Calculated properties

WNi14Ge in P4/mmm | DFT (r2SCAN) | mean Bader charge (W) 0.79 e | mean Bader charge (Ni) -0.07 e | mean Bader charge (Ge) 0.24 e
KCoSnO4 in P2/m | r2SCAN+U | energy above hull 34 meV/atom | density 4.72 g/cm³ | formation energy with spin-orbit coupling -1.672 eV/atom
ZnInAlTe$_{2}$Se$_{2}$ in P1, T/K = 300 | r2SCAN+rVV10 | lattice thermal conductivity within one 100 nm grain (a) 2.7 W/(m K) | lattice thermal conductivity within one 100 nm grain (b) 3.0 W/(m K) | lattice thermal conductivity within one 100 nm grain (c) 2.8 W/(m K)
Mn$_{2}$Co$_{4}$GaAl in P4/mmm | DFT (r2SCAN) | bulk modulus 194 GPa
Cs$_{3}$NpSb$_{2}$Te$_{6}$ in C2/m | r2SCAN+rVV10 | sizes of spin moments (with spin-orbit coupling, Np) 3.71 μB
monoclinic ZrTe$_{3}$(001) on a trigonal SnS$_{2}$(0001) substrate | r2SCAN+rVV10 (remark: this method failed a lab check: work of separation) | work of separation 0.26 J/m²
Eu2FeSbO6 in C2/m, 121Sb Mössbauer spectrum | DFT (r2SCAN) | isomer shift against InSb (Sb) 8.10 mm/s | quadrupole coupling (Sb) -0.98 mm/s | field gradient Vzz (Sb) 2.24 ×10²¹ V/m² | field gradient's asymmetry (Sb) 0.79
NaUBr$_{4}$ in C2/m | r2SCAN+rVV10 | sizes of spin moments (with spin-orbit coupling, U) 2.64 μB | net spin moment (with spin-orbit coupling) 2.90 μB per formula unit
Rh2CuIn in P4/mmm | DFT (r2SCAN) | mean interband ε2 from 800 to 2500 nm 28
Lu$_{2}$BiPO$_{8}$ in C2 | DFT (r2SCAN) | lowest optical phonon at the zone centre (negative if imaginary) 89.25 cm⁻¹ | mean electronic relative permittivity 4.338 | long-wavelength refractive index (mean over directions) 2.083
Ni3Mo2O8(TeO3) in C2/m | r2SCAN+U | lowest optical vibration at Γ 78 cm⁻¹
Cd(BrO$_{3}$)$_{2}$·2H$_{2}$O in P2$_{1}$2$_{1}$2$_{1}$ | r2SCAN+rVV10 | energy above hull 99 meV/atom | cohesive energy 2.99 eV/atom | density 3.95 g/cm³
La$_{3}$Ni$_{2}$Pt$_{2}$Ge$_{4}$ in Immm | DFT (r2SCAN) | electrons per atom (filled shells, La 5d) 2.0 | band centre from the Fermi level (filled shells, La 5d) -2.71 eV | electrons per atom (filled shells, La 4f) 0.2 | band centre from the Fermi level (filled shells, La 4f) -1.91 eV | electrons per atom (filled shells, Ni 3d) 8.9 | band centre from the Fermi level (filled shells, Ni 3d) -1.91 eV
La6ZnGa3 in P21/m | DFT (r2SCAN) | electrons per atom (filled shells, Ga 4s) 1.2 | band centre from the Fermi level (filled shells, Ga 4s) -5.88 eV | electrons per atom (filled shells, Ga 4p) 2.0 | band centre from the Fermi level (filled shells, Ga 4p) -1.44 eV
C21H16O3 in P21 | r2SCAN+rVV10 | electrons per atom (filled shells, C 2p) 2.8 | band centre from the valence band top (filled shells, C 2p) -4.72 eV | electrons per atom (filled shells, H 1s) 0.7 | band centre from the valence band top (filled shells, H 1s) -5.51 eV | electrons per atom (filled shells, O 2p) 4.5 | band centre from the valence band top (filled shells, O 2p) -3.73 eV
MgLa2C2 in I4/mmm | DFT-PBEsol | energy of formation 0.15 eV/atom
BaCoO$_{2}$ in I-42d | r2SCAN+U | calculated least direct gap 2.96 eV
B11 ZrAg | DFT (r2SCAN) (remark: metallic, and in good metals electrons carry most of the heat) | electronic thermal conductivity by Wiedemann Franz at 300 K 46 W/(m K) | bulk over shear modulus 2.28 | longitudinal sound speed 4.71 km/s | transverse sound speed 2.47 km/s | mean sound speed 2.77 km/s | Debye temperature 304 K | minimum lattice thermal conductivity 0.73 W/(m K)
hexagonal Pd2Ge in P-62m | HSE06 + spin-orbit coupling | undoped conductivity over relaxation time (300 K) 550 ×10¹⁸ per Ω m s | undoped conductivity over relaxation time (600 K) 550 ×10¹⁸ per Ω m s | undoped conductivity over relaxation time (900 K) 550 ×10¹⁸ per Ω m s
TiVB$_{2}$ in P2$_{1}$/c, 2/2 superlattice | DFT-PBEsol | energy of formation -0.88 eV/atom
MgNiO2 in R-3m, temperature: 300 | Boltzmann equation in r2SCAN+U | mean width of the phonons, as a share of their frequency, at 300 K by the Boltzmann equation in r2SCAN+U 1.10 % | share of the lattice thermal conductivity that is tunnelling between modes at 300 K by the Boltzmann equation in r2SCAN+U 1.00 %
antiperovskite Gd$_{3}$AlC | DFT (r2SCAN) | vibrational free energy (50 K) 31 meV/atom | vibrational free energy (100 K) 25 meV/atom | vibrational free energy (200 K) 2 meV/atom | vibrational free energy (298 K) -31 meV/atom | vibrational free energy (600 K) -175 meV/atom | vibrational free energy (1000 K) -426 meV/atom
LiPbPuO5 in C2/c | DFT (r2SCAN) | energy above hull 48 meV/atom | cohesive energy 4.83 eV/atom | density 7.35 g/cm³ | formation energy with spin-orbit coupling -2.130 eV/atom
HfZrO$_{4}$ (HZO) in P-4m2 | DFT (r2SCAN) | mean linear thermal expansion (100 K) 6.2 ppm/K | mean linear thermal expansion (200 K) 9.4 ppm/K | mean linear thermal expansion (300 K) 10.8 ppm/K | mean linear thermal expansion (400 K) 11.5 ppm/K | mean linear thermal expansion (500 K) 11.9 ppm/K | mean linear thermal expansion (700 K) 12.2 ppm/K